Simulation summary

Formula & Space group & System & Method & Remark & Result \\
\hline
ZrSn₂GeO₈ & I-4, tetragonal & - & HSE06 & - & min. optical phonon freq. at Γ (imag. as negative) 62.39 cm-1 \\
C16H48Ge4Al2P2 & P-1 & - & SOGGA & doubtful & conduction-band effective mass 4.13 m_e \\
CsIn2VCl6 & P21/c & - & r2SCAN+U+rVV10 & - & E above hull 106 meV atom⁻¹; mass density 3.63 g/cm³ \\
SrNb₂O₃(PO₄)₂ & R-3m, rhombohedral & holes & r2SCAN+SOC & - & 300 K Seebeck coefficient when doped to 1e+18 carriers per cubic centimeter 752 uV/K; 300 K Seebeck coefficient when doped to 1e+19 carriers per cubic centimeter 554 uV/K; 300 K Seebeck coefficient when doped to 1e+20 carriers per cubic centimeter 356 uV/K; 300 K Seebeck coefficient when doped to 1e+21 carriers per cubic centimeter 157 uV/K \\
Ccce AuSn4(001) on Fm-3m CaF2(111) & - & - & r2SCAN+rVV10 & this method failed a lab check: work of separation & interface separation energy 0.22 J/m² \\
double perovskite La₂NiTiO₆ & - & - & r2SCAN+U & - & square root of the a-axis mean-square displacement of La at 298 K 0.073 Å; rms vibrational amplitude of La in the b direction at 298 K 0.077 Å; rms thermal displacement of La atoms parallel to c at 298 K 0.072 Å; square root of the a-axis mean-square displacement of Ni at 298 K 0.062 Å; rms vibrational amplitude of Ni in the b direction at 298 K 0.063 Å; rms thermal displacement of Ni atoms parallel to c at 298 K 0.062 Å \\
VBAsO & P4/nmm, tetragonal & - & PBEsol & - & total magnetic moment per atom 0.7 μ_B/atom \\
RuRhGaSn & F-43m, cubic & 119Sn Mössbauer spectrum & r²SCAN & - & Sn Mössbauer shift δ (w.r.t. CaSnO₃ or SnO₂) 1.37 mm/s; Mössbauer quadrupole splitting of tin 0.00 mm/s \\
Fe₂Ni₂Cu & C2/m, monoclinic & - & r²SCAN & - & DOS(EF) 0.60 per eV per atom \\
CsPd2Bi & Pmmn & - & r2SCAN+rVV10 & - & reflectance (λ = 450 nm) 41 %; reflectance (λ = 550 nm) 35 %; reflectance (λ = 633 nm) 37 %; reflectance (λ = 650 nm) 38 % \\
Zn(NH₃)₂Cl & C2/c, monoclinic & - & r2SCAN+rVV10 & - & principal component of the electric field gradient at the zinc site 12.9 ×10²¹ V/m²; ηQ(Zn) 0.16; Zn quadrupolar coupling constant CQ (absolute value) 38.1 MHz; highest NQR transition frequency for Zn 11.4 MHz; principal component of the electric field gradient at the nitrogen site -4.37 ×10²¹ V/m²; ηQ(N) 0.12 \\
Sr3InAlSn2 & Imm2 & - & r²SCAN & - & principal component of the electric field gradient at the indium site -7.05 ×10²¹ V/m²; ηQ(In) 0.06; In quadrupolar coupling constant CQ (absolute value) 132 MHz; highest NQR transition frequency for In 21.9 MHz; principal component of the electric field gradient at the aluminum site -0.87 ×10²¹ V/m²; ηQ(Al) 0.30 \\
YCuTe₂ & P2/m, monoclinic & As dopant on a Te site (As(Te)) (next to 2 Cu), 1-in-16 replacement & r2SCAN+SOC & doubtful: it includes the strain energy of another functional's geometry & energy of substitution 0.7 eV \\
Cd (0001)/MoSe₂ monolayer & - & - & r2SCAN+rVV10 & - & unrelaxed work of separation W_sep 0.458 J/m²; interlayer spacing at the contact 3.242 Å; WF of the contact 3.849 eV; sheet-induced vacuum level shift 0.348 eV \\
Ca₃SbIBr₂ & P4/mmm, tetragonal & - & SevenNet-0 (machine-learned potential) & - & cell volume per atom 35 A^3/atom \\
BaPtBr₅ & C2/c, monoclinic & - & r2SCAN+rVV10 & - & cell volume per atom 29 A^3/atom \\
Fe₇Co & Pmmm, orthorhombic & - & r²SCAN & - & real dielectric function ε1(633 nm) -1.4; Im(ε) at 633 nm 19 \\
Sr2Pt(OH)8 & P21/c & self-trapped electron & r²SCAN & - & energy gain upon self-trapping 1.43 eV; trap level below the conduction band edge 2.97 eV; lattice distortion energy 1.54 eV \\
SrNi₂ & C2/m, monoclinic & - & r²SCAN & - & E_f 0.1 eV atom⁻¹ \\
Co3Zn5 & Cmmm & - & r²SCAN & - & wavelength at the reflectance minimum 620 nm; R_min at the reflectivity dip 45 % \\
La2CuZnO6 & R-3 & - & r²SCAN & - & reflectance (λ = 450 nm) 20 %; reflectance (λ = 550 nm) 34 %; reflectance (λ = 633 nm) 38 %; reflectance (λ = 650 nm) 40 % \\
FePd12In3 & P4/mmm & - & r²SCAN & - & 3d-projected local density of states at the Fermi level per eV per iron atom 0.49; 4d-projected local density of states at the Fermi level per eV per palladium atom 0.62; 5s-projected local density of states at the Fermi level per eV per indium atom 0.16; 5p-projected local density of states at the Fermi level per eV per indium atom 0.16 \\
AuBS₂ & I-42d, tetragonal & - & rev-vdW-DF2 & - & E_f -0.2 eV atom⁻¹ \\
Ni₂PtAu & P4/nmm, tetragonal & - & r²SCAN & - & Pt atomic magnetic moment μ(Pt) 0.33 μB \\